Task: estimate the PET-MAD-S 1.6 (machine-learned potential) result for K₂CuCl [Cmcm] (at the lattice parameters of K₂CuBr).
Answer: lowest optical phonon frequency at Γ (imaginary shown as negative) 42.95 cm^-1

Task: estimate the r2SCAN+rVV10 result for a-Te₄₇Se₂₇Sb₁₈As₈ (remark: a learned potential made the glass).
Answer: density d 5.45 g/cm3

Task: estimate the r2SCAN+rVV10 result for amorphous Si94B6 oxide (remark: a learned potential made the glass).
Answer: volumetric mass density 2.211 g/cm3, E-modulus 64.072 GPa, cation coordination number (mean) 3.941, bond length (mean) 1.609 Å and formation energy -2.944 eV atom⁻¹

Task: estimate the r2SCAN result for Hf2TiAuN [P4/mmm].
Answer: calculated bandgap 0.0 eV

Q: What does HSE06 give for V(PO₄)(OH) [P-1]?
A: The calculated Eg (direct) is 2.77 eV.

Q: What does r2SCAN with spin–orbit coupling give for YCuPb [P63mc] (remark: The undoped crystal's own electrons and holes change the coefficient by 10 μV/K or more up to 10²⁰ per cm³ at 300 K, up to 10²⁰ at 600 K and up to 10²¹ at 900 K, and the second set's often at heavier doping and lower temperature too. Those values, of which some even have their sign reversed, hang on the overlap, and on giving electrons and holes the same relaxation time. r2SCAN can close a real gap. HSE06 gives these bands no gap)?
A: The intrinsic S at 300 K is -17 uV/K, the intrinsic S at 600 K is -29 uV/K and the intrinsic S at 900 K is -35 uV/K.

Q: What does r2SCAN give for the (100) A15 Zr₃Sn surface [Pm-3n] (Zr-terminated, with Zr₂Sn beneath)?
A: The work function φ is 3.2 eV.

Task: estimate the r2SCAN result for LaNb₃O₉ [P2₁/m].
Answer: formation energy relative to the convex hull 0.0 meV/atom, energy of cohesion 6.89 eV atom⁻¹ and ρ_calc 5.46 g/cm3

Q: What does r2SCAN give for the (100) CaZn₂In surface [Pmma] (Zn-terminated, with CaZnIn beneath)?
A: The work function φ is 4.0 eV.

Q: What does HSE06 give for the N(O)–Na(Mg) complex in MgO (remark: N_O–Na_Mg(+4) may not be converged; N_O(+4) may not be converged)?
A: The pair binding energy (p-type limit, EF = Ev, > 0 is attractive) is 2.25 eV.

Task: estimate the r2SCAN with spin–orbit coupling result for Rb₂NaMnF₆ [I4/mmm].
Answer: magnetic anisotropy constant K 0.79 MJ/m³, MAE 0.74 meV per magnetic atom, magnetocrystalline anisotropy field μ₀H_A 6.4 T, magnetic hardness parameter κ 3.21, upper limit of the energy product 19 kJ/m³ and spin magnetization μ₀M 0.31 T

Q: What does r2SCAN give for SrSb₂Te₄ [C2/m]?
A: The cell volume per atom is 38 A^3/atom.

Task: estimate the r2SCAN+rVV10 result for V₂AlC(0001) grown on HoMg(110).
Answer: ideal work of separation (W_sep) 3.15 J m⁻², minimum atom–atom distance between film and substrate 2.74 Å and contact potential difference (CPD) 1.04 eV

Task: estimate the r2SCAN result for α-Na₂PtO₃ (300 K).
Answer: median heat-carrier speed in the most thermally conductive direction 2.4 km s⁻¹ and median phonon scattering time for heat-carrying modes in the direction of best heat conduction 12 ps

Task: estimate the PBEsol result for K₃SbSe₃ [R3m].
Answer: C13 13.33 GPa, C33 37.23 GPa, C44 8.21 GPa, Poisson's ratio νH in the Hill approximation 0.300, longitudinal sound velocity vl (polycrystalline) 2.613 km s⁻¹ and polycrystalline transverse sound velocity 1.397 km s⁻¹

Q: What does r2SCAN give for La₂PdPt₃In₂ [P3m1]?
A: The reflectivity at 450 nm is 43 %, the reflectivity at 550 nm is 41 %, the reflectivity at 633 nm is 52 % and the reflectivity at 650 nm is 55 %.